Calculated properties

formula & space group & case & functional & remark & result \\
\hline
HfMgPdPt & No. 216 & - & DFT-PBEsol & - & wavenumber of the lowest-lying optical phonon at the Brillouin zone centre (negative if imaginary) 92.49 cm⁻¹ \\
AgPt$_5$ & No. 123 & - & DFT-HSE06 & - & wavenumber of the lowest-lying optical phonon at the Brillouin zone centre (negative if imaginary) 39.95 cm⁻¹ \\
ordered In$_{0.75}$Al$_{0.25}$P & No. 156 & - & DFT-PBEsol & - & wavenumber of the lowest-lying optical phonon at the Brillouin zone centre (negative if imaginary) 44.73 cm⁻¹; lattice thermal conductivity at room temperature, averaged over x, y and z 31.73 W/mK; κ$_L$ (⊥ c, 300 K) 35.08 W/mK; c-axis κ$_{lat}$ at room temperature 25.04 W/mK; mean κ$_{lat}$ of the monoisotopic crystal at room temperature 31.85 W/mK \\
Ba$_2$PtSe & No. 123 & - & DFT-PBEsol & - & wavenumber of the lowest-lying optical phonon at the Brillouin zone centre (negative if imaginary) 39.21 cm⁻¹ \\
B$_3$Ga$_4$Sb$_7$ & No. 160 & - & DFT-PBEsol & metallic, and in good metals electrons carry most of the heat; the lattice part leaves out scattering by electrons, so may be too high & wavenumber of the lowest-lying optical phonon at the Brillouin zone centre (negative if imaginary) 29.83 cm⁻¹; c-axis κ$_{lat}$ at room temperature 14.97 W/mK \\
MgBe4S2Se3 & R3m & - & PET-OMAD-S+D3(BJ) (machine-learned potential) & - & wavenumber of the lowest-lying optical phonon at the Brillouin zone centre (negative if imaginary) 11.28 cm⁻¹ \\
HgCd3ZnTe5 & R3m & - & DFT-PBEsol & - & wavenumber of the lowest-lying optical phonon at the Brillouin zone centre (negative if imaginary) 18.29 cm⁻¹; lattice thermal conductivity at room temperature, averaged over x, y and z 2.187 W/mK; κ$_L$ (⊥ c, 300 K) 2.463 W/mK; mean κ$_{lat}$ of the monoisotopic crystal at room temperature 2.211 W/mK \\
Al$_2$Ga$_2$N$_3$Sb & No. 5 & - & DFT-PBEsol & - & wavenumber of the lowest-lying optical phonon at the Brillouin zone centre (negative if imaginary) 113.8 cm⁻¹ \\
AgH$_3$Rb & No. 139 & - & DFT-r2SCAN & - & wavenumber of the lowest-lying optical phonon at the Brillouin zone centre (negative if imaginary) 53.09 cm⁻¹ \\
BaGeHIn & No. 156 & - & SevenNet-0 (machine-learned potential) & - & wavenumber of the lowest-lying optical phonon at the Brillouin zone centre (negative if imaginary) 54.13 cm⁻¹ \\
Fe$_4$NbPd & No. 216 & - & MACE-MPA-0 (machine-learned potential) & - & wavenumber of the lowest-lying optical phonon at the Brillouin zone centre (negative if imaginary) 129.7 cm⁻¹ \\
Sc3GaAl2N6 & P-3m1 & - & DFT-PBEsol & - & wavenumber of the lowest-lying optical phonon at the Brillouin zone centre (negative if imaginary) 98.40 cm⁻¹; average ε$_∞$ 8.304; lattice thermal conductivity at room temperature, averaged over x, y and z 11.71 W/mK; κ$_L$ (⊥ c, 300 K) 13.52 W/mK; c-axis κ$_{lat}$ at room temperature 8.078 W/mK; mean κ$_{lat}$ of the monoisotopic crystal at room temperature 11.74 W/mK \\
RuTa$_5$ & No. 12 & under uniaxial strain of -1.5% in the [010] direction & DFT-PBEsol & - & wavenumber of the lowest-lying optical phonon at the Brillouin zone centre (negative if imaginary) 119.8 cm⁻¹ \\
Ga$_2$MgTe$_4$ & No. 166 & - & HSE06+D3(BJ) & - & wavenumber of the lowest-lying optical phonon at the Brillouin zone centre (negative if imaginary) 28.27 cm⁻¹ \\
MgNdNi$_2$P$_2$ & No. 164 & - & DFT-r2SCAN & doubtful: it relaxed to a cell whose proportions differ from the given one's by over 8% & wavenumber of the lowest-lying optical phonon at the Brillouin zone centre (negative if imaginary) 65.33 cm⁻¹ \\
ThCr2Si2-type Co$_2$Si$_2$Sr & - & (001) biaxial strain, ε = +0.5% & MACE-MPA-0 (machine-learned potential) & - & wavenumber of the lowest-lying optical phonon at the Brillouin zone centre (negative if imaginary) 142.8 cm⁻¹ \\
ZrTiGe & P-62m & - & PET-OMat-S (machine-learned potential) & - & wavenumber of the lowest-lying optical phonon at the Brillouin zone centre (negative if imaginary) 115.4 cm⁻¹ \\
Sn2Hg2SeTe3 & C2/m & - & PET-MAD-S 1.6 (machine-learned potential) & - & wavenumber of the lowest-lying optical phonon at the Brillouin zone centre (negative if imaginary) -41.15 cm⁻¹ \\
Pt$_5$V & No. 65 & - & DFT-r2SCAN & - & wavenumber of the lowest-lying optical phonon at the Brillouin zone centre (negative if imaginary) 92.20 cm⁻¹ \\
ordered Sn$_{0.125}$Ge$_{0.125}$Si$_{0.75}$ & No. 25 & strained +1.5% in shear between [010] and [001] & DFT-r2SCAN & - & wavenumber of the lowest-lying optical phonon at the Brillouin zone centre (negative if imaginary) 77.32 cm⁻¹ \\
ordered Zr$_2$Ge$_{0.5}$Si$_{0.5}$ & No. 97 & - & DFT-PBEsol & - & wavenumber of the lowest-lying optical phonon at the Brillouin zone centre (negative if imaginary) 137.5 cm⁻¹; ρ$_{ab}$ (phonon-limited, 300 K) 30.08 uOhm cm; 300 K lattice-scattering resistivity along c 11.96 uOhm cm; electron-phonon coupling constant λ 0.199; electron mean free path at room temperature 9.214 nm \\
Bi2Se3 & P21/m & -4.5% biaxial strain in the (100) plane & DFT-PBEsol & - & wavenumber of the lowest-lying optical phonon at the Brillouin zone centre (negative if imaginary) 38.17 cm⁻¹ \\
TaNb2N3 & P4/mmm & - & optB86b-vdW & - & wavenumber of the lowest-lying optical phonon at the Brillouin zone centre (negative if imaginary) 139.8 cm⁻¹ \\
BaSrO4 & Cmmm & -1% biaxial strain in the (100) plane & DFT-r2SCAN & - & wavenumber of the lowest-lying optical phonon at the Brillouin zone centre (negative if imaginary) -107.7 cm⁻¹; average ε$_∞$ 3.258; mean long-wavelength refractive index 1.805 \\
AuBa$_2$Sr & No. 38 & - & DFT-PBEsol & - & wavenumber of the lowest-lying optical phonon at the Brillouin zone centre (negative if imaginary) 44.24 cm⁻¹ \\
BCaLiO$_3$ & No. 2 & - & MACE-MPA-0+D3(BJ) (machine-learned potential) & - & wavenumber of the lowest-lying optical phonon at the Brillouin zone centre (negative if imaginary) 100.2 cm⁻¹ \\
Be$_2$Hg$_4$Se$_5$Te & No. 8 & -4.5% biaxial (001) strain at constant perpendicular cell length & DFT-HSE06 & - & wavenumber of the lowest-lying optical phonon at the Brillouin zone centre (negative if imaginary) 25.70 cm⁻¹ \\
Ge$_2$HfO$_8$Zr & No. 119 & (100) biaxial strain, ε = -3% & DFT-PBEsol & - & wavenumber of the lowest-lying optical phonon at the Brillouin zone centre (negative if imaginary) 14.03 cm⁻¹; average ε$_∞$ 4.374; mean long-wavelength refractive index 2.091 \\
CaIn2SnO6 & R3 & - & DFT-PBEsol & - & wavenumber of the lowest-lying optical phonon at the Brillouin zone centre (negative if imaginary) 130.0 cm⁻¹ \\
Ni3Pd & I4/mmm & - & DFT-PBEsol & - & wavenumber of the lowest-lying optical phonon at the Brillouin zone centre (negative if imaginary) 158.6 cm⁻¹ \\
SrPt3In2 & P6/mmm & - & DFT-r2SCAN & - & wavenumber of the lowest-lying optical phonon at the Brillouin zone centre (negative if imaginary) -50.10 cm⁻¹ \\
GaIn$_3$Sc$_4$Sr$_4$ & No. 107 & [110] axis strained by +2%, remaining dimensions unchanged & DFT-r2SCAN & - & wavenumber of the lowest-lying optical phonon at the Brillouin zone centre (negative if imaginary) 58.35 cm⁻¹ \\